DFT results

When monoclinic ZnAs2 (at a temperature of 300 K) is calculated with DFT-r2SCAN, the intragrain lattice thermal conductivity along a for a grain size of 100 nm is 3.6 W/m·K, the lattice thermal conductivity κ_L of an individual 100 nm crystallite along the b axis is 3.6 W/m·K and the c-axis lattice thermal conductivity of a single 100 nm grain is 5.5 W/m·K.